Computed values

r2SCANh gives delafossite CuScO2 (space group R-3m) a unit cell volume (hexagonal axes) of 152.0 Å³ and a number of formula units Z of 3.
r2SCAN+rVV10 gives AgAsIn2Se2 (space group R3m) a unit cell volume (hexagonal axes) of 469.4 Å³ and a number of atoms in the cell of 18.
GGA-PBEsol gives AlGaMn (space group Amm2) a unit cell volume of 184.8 Å³, a number of formula units Z of 4 and a volume per atom of 15.40 Å³.
vdW-DF3-opt2 gives LaMg2Pd2Si4Y (space group C222) a unit cell volume of 369.7 Å³, a number of formula units Z of 2 and a volume per atom of 18.48 Å³.
r2SCAN+rVV10 gives spinel CdSe4Y2 a unit cell volume of 1594 Å³ and a number of formula units Z of 8.
r2SCAN+rVV10 predicts that Cl6Cs2InLi (space group R-3m) has a unit cell volume (hexagonal axes) of 1637 Å³ and a number of formula units Z of 6.
PET-OMAD-S+D3(BJ) (machine-learned potential) gives Sc2Se3 (space group P-3m1) a unit cell volume of 110.4 Å³, a number of atoms in the cell of 5 and a volume per atom of 22.07 Å³.
MACE-MPA-0 (machine-learned potential) predicts that Sn3S2Se (space group P-3m1) has a unit cell volume of 156.0 Å³ and a number of formula units Z of 1.
PET-OMat-S (machine-learned potential) gives CaPt3ZnAl (space group P2/m) a unit cell volume of 108.2 Å³, a number of formula units Z of 1 and a volume per atom of 18.04 Å³.
HISS predicts that MnPd3Ni4 (space group I4/mmm) (remark: doubtful) has a unit cell volume (16 atoms) of 221.3 Å³.
GGA-PBEsol gives cotunnite-type O2Zr (space group Pnma) a unit cell volume of 119.3 Å³ and a number of atoms in the cell of 12.
r2SCAN meta-GGA predicts that O6PtRh2Sr (space group Cmmm) has a unit cell volume (Z = 2) of 239.4 Å³ and a volume per atom of 11.97 Å³.
GGA-PBEsol predicts that CsGeHgRbSe4 (space group I222) has a unit cell volume of 485.5 Å³, a number of formula units Z of 2 and a volume per atom of 30.34 Å³.
GGA-PBEsol gives AgAuBi4Cs6K4 (space group C2/m) a unit cell volume of 1338 Å³ and a number of formula units Z of 2.
r2SCAN meta-GGA gives Au2F3Ta (space group Cm) a unit cell volume of 436.8 Å³, a number of formula units Z of 4 and a volume per atom of 18.20 Å³.
PET-OMAD-S (machine-learned potential) predicts that Hg2Te5Zn3 (space group R3m) has a unit cell volume (hexagonal axes) of 917.4 Å³ and a number of formula units Z of 3.
r2SCAN0 predicts that CdMg2O3 (space group Immm) has a unit cell volume (Z = 2) of 125.8 Å³.
DFT-LDA gives Pd2Rh (space group P-3m1) a unit cell volume of 41.46 Å³ and a number of formula units Z of 1.
GGA-PBEsol gives PbTi3 (space group P63/mmc) a unit cell volume of 143.1 Å³ and a number of formula units Z of 2.
PET-OMat-S (machine-learned potential) gives Al3NdNiPd (space group P63/mmc) a unit cell volume of 210.3 Å³, a number of formula units Z of 2 and a volume per atom of 17.52 Å³.
r2SCAN meta-GGA gives MoTa2W4 (space group R-3m) a unit cell volume (hexagonal axes) of 343.6 Å³ and a number of atoms in the cell of 21.
HSE06 hybrid DFT gives BrI2K2Na (space group Immm) a unit cell volume (12 atoms) of 472.9 Å³.
GGA-PBE predicts that zinc blende SeZn has a unit cell volume of 188.3 Å³ and a number of formula units Z of 4.
r2SCAN meta-GGA gives LiNa2O4V (space group I-4) a unit cell volume of 206.6 Å³ and a number of atoms in the cell of 16.
PET-OMat-S (machine-learned potential) gives AgCeSi2 (space group Cmcm) a unit cell volume of 310.2 Å³ and a number of atoms in the cell of 16.
r2SCAN meta-GGA gives BiS2Tl (space group R-3m) a unit cell volume (hexagonal axes) of 327.8 Å³ and a number of formula units Z of 3.
GGA-PBEsol predicts that C2Mg2TaTi3 (space group P3m1) has a unit cell volume of 121.5 Å³ and a number of formula units Z of 1.
MACE-MPA-0 (machine-learned potential) predicts that Ag5CuSn2 (space group Pmm2) has a unit cell volume of 149.1 Å³ and a number of atoms in the cell of 8.
r2SCAN+rVV10 gives La2SrTe4 (space group I-42d) a unit cell volume of 925.4 Å³ and a number of formula units Z of 4.
GGA-PBEsol gives SrAg4AsBi (space group R3m) a unit cell volume (hexagonal axes, Z = 3) of 460.2 Å³.
r2SCAN+SOC gives AsLu2Te (space group R-3m) a unit cell volume (hexagonal axes, Z = 3) of 300.1 Å³.
MACE-MPA-0 (machine-learned potential) predicts that ordered Sr1.5Ca0.5SO (space group P4/mmm) has a unit cell volume of 178.5 Å³ and a number of atoms in the cell of 8.